r2SCAN predicts that Ca2NbPt3Si4 (P-4m2) has a conventional cell volume of 179.5 Å³ and a number of formula units Z of 1.
rVV10 predicts that AuTlI2Br2 (C2/c) has a unit cell volume (Z = 4) of 870.3 Å³.